| formula | symmetry | method | result |
|---|---|---|---|
| monoclinic InScK2Te4 | P2/m | DFT-r2SCAN | unit cell volume (Z = 1) 268.3 Å³ |
| InAlTe3 | Cmc21 | r2SCAN+D3(BJ)-ATM | cell volume 652.8 Å³; number of formula units Z 4 |
| rhombohedral TlGdSe2 | R-3m | PET-OMat-S (machine-learned potential) | volume of the conventional unit cell (hexagonal axes) 361.7 Å³; number of atoms in the cell 12 |
| tetragonal Ti2SrPbO6 | P4/mmm | DFT-PBEsol | volume of the unit cell 119.5 Å³; number of formula units Z 1; volume per atom 11.95 Å³ |
| rhombohedral Ta2TiW2C5 | R3m | DFT-r2SCAN | cell volume V (hexagonal axes, Z = 3) 319.6 Å³ |
| Ba2OTe | P4/nmm | DFT-PBEsol | volume of the unit cell (Z = 2) 247.6 Å³ |
| tetragonal NbVLi2O6 | P4/m | DFT-r2SCAN | volume of the conventional unit cell (Z = 1) 104.0 Å³ |
| cubic IrFe3 | Pm-3n | SevenNet-0 (machine-learned potential) | unit cell volume (Z = 2) 101.3 Å³; volume per atom 12.67 Å³ |
| AlP | I4mm | DFT (LDA) | cell volume V 68.19 Å³; number of formula units Z 2 |
| fluorite-type strontium difluoride | - | DFT (LDA) | cell volume V 181.2 Å³; number of formula units Z 4 |
| tetragonal In4AgNi | P4/mmm | DFT (LDA) | cell volume 123.0 Å³; number of atoms in the cell 6; volume per atom 20.50 Å³ |
| cubic CdTi3 | Pm-3n | DFT-r2SCAN | unit-cell volume (8 atoms) 141.1 Å³; volume per atom 17.64 Å³ |
| orthorhombic ZnAl2Ga2RuSc3 | Amm2 | vdW-DF | cell volume V (18 atoms) 333.6 Å³ |
| tetragonal Au2Gd5Te | I4/mcm | DFT-r2SCAN | volume of the unit cell (32 atoms) 870.4 Å³ |
| rock-salt ytterbium monoarsenide | - | r2SCAN+rVV10 | cell volume V (Z = 4) 189.7 Å³ |
| orthorhombic ordered AlP0.75Sb0.25 | Amm2 | DFT-PBEsol | cell volume (16 atoms) 358.8 Å³ |
| orthorhombic sodium trifluoromanganate (NaMnF3) | Pnma | PBE0 | unit-cell volume (20 atoms) 256.4 Å³ |
| Fr2TeCl6 | Fm-3m | DFT-HSE06 | volume of the unit cell 1283 Å³; number of formula units Z 4 |
| trigonal ZnCdSe2 | P3m1 | Stillinger-Weber (force field) | unit cell volume 100.3 Å³; number of formula units Z 1 |
| monoclinic C2N4O4S3 | C2/c | rVV10 | cell volume V 772.0 Å³; number of formula units Z 4 |
| orthorhombic AuRhCo2Ba2B4 | C222 | vdW-DF3-opt2 | conventional cell volume 325.3 Å³; number of formula units Z 2 |
| Ag2InSbO6 | Pn-3 | r2SCAN+rVV10 | unit cell volume (Z = 4) 480.4 Å³ |
| In2GaN3 | P-4m2 | vdW-DF3-opt2 | cell volume 170.9 Å³; number of formula units Z 2 |
| monoclinic Ga2MnSi3 | C2/m | DFT-r2SCAN | cell volume V (Z = 24) 2513 Å³ |
| Ag7AuCd2Sb | Cm | DFT-r2SCAN | volume of the conventional unit cell (22 atoms) 407.8 Å³ |
| CsCl-type IrY | - | DFT (LDA) | cell volume V 37.86 Å³; number of atoms in the cell 2; volume per atom 18.93 Å³ |
| CdHgZn2Te4 | R3m | Stillinger-Weber (force field) | cell volume V (hexagonal axes) 742.9 Å³; number of formula units Z 3; volume per atom 30.96 Å³ |
| orthorhombic Hf2ZrSe | Cmcm | r2SCAN+SOC | cell volume V 323.5 Å³; number of formula units Z 4 |
| trigonal ZrW3S3Se5 | P3m1 | PBE+D3(BJ) | volume of the conventional unit cell 238.4 Å³; number of atoms in the cell 12; volume per atom 19.87 Å³ |
| tetragonal PbGa2Mg4Ba | P4/mmm | PET-OMAD-S (machine-learned potential) | cell volume 205.3 Å³; number of atoms in the cell 8; volume per atom 25.67 Å³ |
| cubic CuRh2Ge | Fm-3m | DFT-r2SCAN | unit cell volume (Z = 4) 208.8 Å³; volume per atom 13.05 Å³ |
| monoclinic GaScO | P2_1/c | DFT-r2SCAN | cell volume 854.4 Å³; number of formula units Z 20; volume per atom 14.24 Å³ |